{"compound": "Cr₂GeC MAX phase", "method": "HSEsol", "unit cell volume [Å³]": 95.68, "number of atoms in the cell": 8, "volume per atom [Å³]": 11.96}
{"compound": "zinc blende CrSe", "method": "PBE", "unit cell volume (8 atoms) [Å³]": 195.9}
{"compound": "Al5 Cu5 Ru2", "space_group": "R3, no. 146", "method": "PET-OMat-S (machine-learned potential)", "unit cell volume (hexagonal axes) [Å³]": 487.4, "number of formula units Z": 3}
{"compound": "Sr3Ga2P4", "space_group": "C2/c", "method": "r2SCAN+rVV10", "unit cell volume [Å³]": 887.4, "number of formula units Z": 4}
{"compound": "CsC2N2Br", "space_group": "R-3m", "method": "PET-MAD-S 1.6 (machine-learned potential)", "unit cell volume (hexagonal axes, 18 atoms) [Å³]": 578.6}
{"compound": "cubic GaN", "method": "PBEsol", "unit cell volume [Å³]": 90.92, "number of atoms in the cell": 8}
{"compound": "Mg6 Pd5 Sb1", "space_group": "Immm, no. 71", "method": "r2SCAN", "unit cell volume (Z = 2) [Å³]": 403.9}
{"compound": "Lu1 O4 Ta1", "space_group": "P2₁, no. 4", "method": "SCAN", "unit cell volume [Å³]": 138.2, "number of formula units Z": 2}
{"compound": "Cs1 P2 S8 Ti1", "space_group": "Cc, no. 9", "method": "r2SCAN+rVV10", "unit cell volume [Å³]": 2575, "number of atoms in the cell": 96}
{"compound": "Cd1 Hg3 O4", "space_group": "P4̄3m, no. 215", "method": "HSEsol", "unit cell volume [Å³]": 134.1, "number of formula units Z": 1}
{"compound": "Be1 Ca15 O16", "space_group": "F4̄3m, no. 216", "method": "r2SCAN0", "unit cell volume [Å³]": 1596, "number of atoms in the cell": 128}
{"compound": "MgIn2SnN4", "space_group": "I-42m", "method": "M06-SX", "unit cell volume [Å³]": 232.8, "number of formula units Z": 2}
{"compound": "ordered Hf₀.₅Ti₀.₅O₂", "space_group": "C2/m, no. 12", "method": "PBEsol", "unit cell volume [Å³]": 303.1, "number of atoms in the cell": 24}
{"compound": "cubic ScN", "method": "PBEsol", "unit cell volume (8 atoms) [Å³]": 89.40}
{"compound": "B6 Nb1 Sc2", "space_group": "P6/mmm, no. 191", "method": "r2SCAN+rVV10", "unit cell volume (9 atoms) [Å³]": 86.83, "volume per atom [Å³]": 9.648}
{"compound": "Co4 Mn5 O10", "space_group": "Cc, no. 9", "method": "r2SCAN+U", "unit cell volume (Z = 4) [Å³]": 902.9, "volume per atom [Å³]": 11.88}